Simulation summary

Hf3TiC2Cl4 (P3m1) | r²SCAN+rVV10 | volume 17.2 Å³ per atom
TlSrI3 (R3c) | DFT-PBE | volume 49.3 Å³ per atom